Computed values

At the r2SCAN level, Ca2Au2Zn15 in R-3m shows a compression modulus of 84 GPa.
According to r2SCAN+rVV10, GdBi3O4Cl4 in Pmm2 has a separation of the two highest valence bands in the VBM spin channel of 0.00 eV.
At the r2SCAN+SOC level, MoCo2Zn2 in Cmmm, no. 65 shows a Co orbital moment for magnetization along [1 −4 0] of 0.067 Bohr magnetons and a m_orb(Co) for M ∥ [1 0.01 0] of 0.067 Bohr magnetons.
At the LDA level, HgZn3SSe3 in Cm, no. 8 shows a mh* (harmonic average over directions) of 0.178 m_0.
According to r2SCAN, Ba2IrAuGe in P4/nmm, no. 129 has a Ba 5p electron count per atom (filled states) of 6.0, a DOS-weighted average of E − EF over occupied Ba 5p states of -14.18 eV, an Ir 5d electron count per atom (filled states) of 8.2, a DOS-weighted average of E − EF over occupied Ir 5d states of -3.13 eV, an Au 5d electron count per atom (filled states) of 9.8 and a DOS-weighted average of E − EF over occupied Au 5d states of -4.95 eV.
At the HSE06+SOC level, the interface of AlGaAs (81.25% Al) with InGaAs (6.25% In), pseudomorphic on Al0.75Ga0.25As(001) shows an Ec(In0.0625Ga0.9375As) - Ec(Al0.8125Ga0.1875As) of -0.300 eV, an Ev(Al0.8125Ga0.1875As) - Ev(In0.0625Ga0.9375As) of -0.500 eV, a calculated energy gap of Al0.8125Ga0.1875As of 1.983 eV and a calculated energy gap of In0.0625Ga0.9375As of 1.183 eV.
At the r2SCAN level, Rb2LiRh3F12 in R-3m, no. 166 shows an effective mass of electrons of 8.30 m_0.
At the HSE06 level, Zn4MnSe5 in I-4, no. 82 shows a calculated min. direct gap of 2.61 eV.